Calculated properties

Compound  Case  Theory  Remark  Lowest stable net charge [e]
m-ZrO<sub>2</sub>  (Ga<sub>Zr</sub> + Ti<sub>Zr</sub>) complex  HSE  a level of Ga_Zr–Ti_Zr may be missing; shallow levels aren't counted  -3